Computed values

tetragonal HfNbIn [I4mm] by PBEsol → volume 19.9 Å³ per atom
tetragonal Zr2FePd [P4/mmm], parallel spins by WC → volume 16.9 Å³ per atom
trigonal La3Al2RhO9 [P-3m1] by r2SCAN → volume 11.3 Å³ per atom
monoclinic SrNiCuAu [Pm], under biaxial strain of -0.5% in the (100) plane by PET-OMat-S (machine-learned potential) → volume 21.2 Å³ per atom